First-principles data

According to r2SCAN with HSE06 band edges, S vacancy in Y2S3 in Pnma (site 4c at 0.27 0.25 0.19) (remark: further charges may be stable) has a transition level above valence band (+2/+1) of 1.37 eV, a transition level below conduction band (+2/+1) of 0.09 eV, a transition level above valence band (+1/0) of 1.43 eV and a transition level below conduction band (+1/0) of 0.02 eV.